Calculated properties

Formula, Space group, Functional, Remark, Magnetic moment [μB/atom]
LiIn2AsSe2, "I-4m2, #119", r2SCAN+rVV10, -, 0.00
RbYCo2Cl8, "C2/m, #12", r2SCAN+U+rVV10, -, 0.00
CuC6H8O4·2H2O, P-1, r2SCAN+rVV10, -, 0.04
Sr3Bi2Si3S12, "Ia-3d, #230", r2SCAN+rVV10, -, 0.00
Pt19Ag6Au5B4, "P31m, #157", DFT (r2SCAN), -, 0.00
Mn2Si4O11, "P-1, #2", r2SCAN+U, -, 0.00
NaAgCuF6, "P42nm, #102", DFT (r2SCAN), -, 0.00
SrTi2H6, "P63/mmc, #194", DFT (r2SCAN), -, 0.00
NiPNO5, Pmn21, r2SCAN+U+rVV10, -, 0.00
Li2PuSn3Se6, "C2/m, #12", r2SCAN+rVV10, -, 0.00
Mo2Tc5Ge2, "P3m1, #156", DFT (r2SCAN), -, 0.00
LiFeS2, R3m, r2SCANh, -, 0.00
Eu, "Im-3m, #229", RPBE, in its own antiferromagnetic order, 0.00
Li3Ru2IrAl6, "P-3m1, #164", DFT (r2SCAN), -, 0.00
Ta2MoFe, "P4/mmm, #123", WC, -, 0.13
Li5AlO4, Pmmn, DFT (r2SCAN), -, 0.00